DFT results

With r²SCAN with HSE06 band edges, we obtain for B vacancy in Ba8Al10O5(BO3)12 [P-1] (site 2i at 0.07 0.43 0.33, in the growth that favours it most) (remark: further charges may be stable) a formation energy ΔEf with the Fermi level at the center of the bandgap of 3.77 eV.
With r²SCAN with HSE06 band edges, we obtain for a C_{P} center in MgSiAsP [I2₁2₁2₁] (growth conditions most conducive to defect formation) a formation energy ΔEf with the Fermi level at the center of the bandgap of 2.29 eV.
With r²SCAN with HSE06 band edges, we obtain for a Sr_{Mg} center in MgSrSi [Pnma] (growth conditions most conducive to defect formation) a formation energy ΔEf with the Fermi level at the center of the bandgap of 0.62 eV.
Calculations on Li on Mg's site in La3MgAlS7 [P63] (in the growth that favours it most) with r²SCAN with HSE06 band edges (remark: further charges may be stable) yield a formation energy ΔEf with the Fermi level at the center of the bandgap of -0.43 eV.